Calculations on monoclinic TlBi(IO3)4 in Cc with r2SCAN, of the electrons alone, at long wavelengths yield a refractive index of 2.127 and a birefringence of 0.071.

With r2SCAN, of the electrons alone, at long wavelengths, we obtain for orthorhombic HgO a refractive index of 2.357 and a birefringence of 0.463. In the lab, it shows a refractive index of 2.5 (montroydite, at 589 nm) and a size of the birefringence of 0.28 (montroydite, at 671 nm, greatest minus least index, Li light).

Calculations on rhombohedral Ag3AsBr6 in R-3 with r2SCAN, of the electrons alone, at long wavelengths yield a refractive index of 2.402 and a birefringence of 0.154.

With PBEsol, of the electrons alone, at long wavelengths, we obtain for K2Sn2O3 in R32 a refractive index of 2.282 and a birefringence of 0.236.

With r2SCAN, of the electrons alone, at long wavelengths, we obtain for monoclinic Na3NbO4 in C2/m a refractive index of 1.873 and a birefringence of 0.340.

Calculations on RbY(SeO3)2 in Pnma with r2SCAN, of the electrons alone, at long wavelengths yield a refractive index of 1.713 and a birefringence of 0.106.

With r2SCAN, of the electrons alone, we obtain for WSeS in R3m a refractive index of 3.358 and a birefringence of 1.312.

Calculations on trigonal KTaW2O9 in P3m1 with r2SCAN, of the electrons alone, at long wavelengths yield a refractive index of 2.265 and a birefringence of 0.105.

With r2SCAN, of the electrons alone, at long wavelengths, we obtain for hexagonal Ba3Ti3O6(BO3)2 in P-62m a refractive index of 2.142 and a birefringence of 0.176.

With r2SCAN, of the electrons alone, at long wavelengths, we obtain for hexagonal Sr4I5F3 in P-62m a refractive index of 1.895 and a birefringence of 0.028.

With r2SCAN, of the electrons alone, at long wavelengths, we obtain for monoclinic Sr2(CO3)F2 in Cm a refractive index of 1.554 and a birefringence of 0.090.

Calculations on tetragonal BeB2S4 in P42/m with r2SCAN, of the electrons alone yield a refractive index of 1.807 and a birefringence of 0.244.

With r2SCAN, of the electrons alone, at long wavelengths, we obtain for orthorhombic Cs2Ni3Se4 in Fmmm a refractive index of 2.604 and a birefringence of 0.709.

Calculations on WMo2Te2O15 in Cc with r2SCAN, of the electrons alone, at long wavelengths yield a refractive index of 2.358 and a birefringence of 0.229.

With r2SCAN, of the electrons alone, at long wavelengths, we obtain for InVO4 in I41/amd a refractive index of 2.108 and a birefringence of 0.136.

With r2SCAN, of the electrons alone, at long wavelengths, we obtain for rhombohedral K4SeS2 in R-3m a refractive index of 1.910 and a birefringence of 0.543.

Calculations on rhombohedral ZnZrO3 in R3c with r2SCAN, of the electrons alone, at long wavelengths yield a refractive index of 2.141 and a birefringence of 0.037.

With r2SCAN, of the electrons alone, at long wavelengths, we obtain for monoclinic YTiNbO6 in P21/m a refractive index of 2.312 and a birefringence of 0.190.

Calculations on tetragonal KNa2BN2 in I4/mmm with r2SCAN, of the electrons alone, at long wavelengths yield a refractive index of 1.735 and a birefringence of 0.137.

With r2SCAN, of the electrons alone, at long wavelengths, we obtain for BaSn2Te2S in Imm2 a refractive index of 4.175 and a birefringence of 0.947.

Calculations on monoclinic TaO2(ClO2) in P21 with r2SCAN, of the electrons alone, at long wavelengths yield a refractive index of 1.976 and a birefringence of 0.525.

Calculations on cubic NiSi3P4 in P-43m with r2SCAN, of the electrons alone, at long wavelengths yield a refractive index of 4.120 and a birefringence of 0.000.

Calculations on CuScSnS3 in Cmc21 with r2SCAN, of the electrons alone, at long wavelengths yield a refractive index of 3.170 and a birefringence of 0.086.

Calculations on orthorhombic Na2MoO4 in Fddd with r2SCAN, of the electrons alone, at long wavelengths yield a refractive index of 1.627 and a birefringence of 0.061. Experimentally, Na2MoO4 (Fd-3m) has a refractive index of 1.714.